First-principles data

| Crystal | Symmetry | Method | Result |
|---|---|---|---|
| iron palladium (FePd) | P6₃/mmc | MEAM (force field) | cell volume V (4 atoms) 54.59 Å³ |
| Cu₂ZnGeS₂Te₂ | C2 | SevenNet-l3i5+D3(BJ) (machine-learned potential) | cell volume V (16 atoms) 356.0 Å³ |
| ScNiSn | F4̄3m | vdW-DF3-opt1 | cell volume V 224.6 Å³; number of formula units Z 4; volume per atom 18.71 Å³ |
| ordered Ga₀.₅Al₀.₅N | P3m1 | PET-OMat-S (machine-learned potential) | cell volume V 44.74 Å³; number of atoms in the cell 4 |
| Al₃PSe₃ | Pmm2 | r2SCAN | cell volume V 166.0 Å³; number of formula units Z 1; volume per atom 23.71 Å³ |
| lanthanum cuprate (La₂CuO₄) | Cmce | r²SCAN+U | cell volume V 383.3 Å³; number of atoms in the cell 28 |
| Ag₇In | Fm3̄m | vdW-DF-C09 | cell volume V (Z = 4) 551.1 Å³ |
| titanium orthosilicate (TiSiO₄) | P6̄m2 | SevenNet-0+D3(BJ) (machine-learned potential) | cell volume V (Z = 2) 249.4 Å³ |
| PtRhCu₂ | Cmmm | PBEsol | cell volume V (8 atoms) 103.5 Å³; volume per atom 12.94 Å³ |
| Ti₂Ag₂C | R3̄m | MACE-MPA-0 (machine-learned potential) | cell volume V (hexagonal axes, 15 atoms) 227.0 Å³ |
| KNiAs | Pnma | r2SCAN | cell volume V 303.8 Å³; number of atoms in the cell 12 |
| silica (SiO₂) | Cc | PET-MAD-S 1.6 (machine-learned potential) | cell volume V 358.9 Å³; number of formula units Z 8; volume per atom 14.95 Å³ |
| La₂C₂N₄ClF | Pm | PET-MAD-S 1.6 (machine-learned potential) | cell volume V 153.2 Å³; number of atoms in the cell 10; volume per atom 15.32 Å³ |
| LiAgAl₂Sn₂Se₈ | Imm2 | r2SCAN | cell volume V 662.2 Å³; number of atoms in the cell 28; volume per atom 23.65 Å³ |
| Ba5BiAsO2 | Cm | r2SCAN | cell volume V (Z = 2) 596.5 Å³ |
| orthorhombic Sb2Se3 | Pnma | rVV10 | cell volume V 577.0 Å³; number of atoms in the cell 20 |
| ordered Hf₀.₇₅Ti₀.₂₅O₂ | Immm | PBEsol | cell volume V 284.1 Å³; number of atoms in the cell 24; volume per atom 11.84 Å³ |
| TiZrO₄ | Pmc2₁ | PBEsol | cell volume V 221.4 Å³; number of formula units Z 2 |
| AsSbSe₂Te | R3m | PBE+D3(BJ) | cell volume V (hexagonal axes, Z = 3) 385.7 Å³ |
| Fe7C3 | Pnma | PBE+D3 | cell volume V (Z = 4) 353.6 Å³; volume per atom 8.840 Å³ |
| manganese(II) oxide (MnO) | I4̄m2 | HSE06 | cell volume V (Z = 2) 52.32 Å³ |
| SnGeTiSiO₈ | Imm2 | r2SCAN | cell volume V 236.9 Å³; number of atoms in the cell 24 |
| Li₃CuCl₄ | I4̄2m | PBEsol | cell volume V 314.4 Å³; number of formula units Z 2 |
| MAX-phase Ti₂GaN | - | PBEsol | cell volume V (Z = 2) 101.2 Å³ |
| Cu₂TlSe₂ | I4/mmm | PW91 | cell volume V 217.4 Å³; number of formula units Z 2; volume per atom 21.74 Å³ |
| MgAl₂Se₄ | P3m1 | r2SCAN | cell volume V 493.9 Å³; number of atoms in the cell 21; volume per atom 23.52 Å³ |
| Hf₂Cu₂Ga₃ | Cmcm | r2SCAN | cell volume V (28 atoms) 446.6 Å³; volume per atom 15.95 Å³ |
| Ca₁₈Mg₅PtO₂₄ | P1 | PBE0 | cell volume V 622.1 Å³; number of formula units Z 1 |
| Ta₃HfC₄ | Pm3̄m | PBEsol | cell volume V (8 atoms) 89.64 Å³ |
| TaNbRu₄Co₂ | Pmm2 | PBEsol | cell volume V (8 atoms) 107.5 Å³; volume per atom 13.43 Å³ |
| gallium (Ga) | R3̄m | HSE06 | cell volume V (hexagonal axes, 36 atoms) 799.3 Å³ |
| EuSi₃ | P4/mmm | SevenNet-l3i5 (machine-learned potential) | cell volume V 75.27 Å³; number of atoms in the cell 4; volume per atom 18.82 Å³ |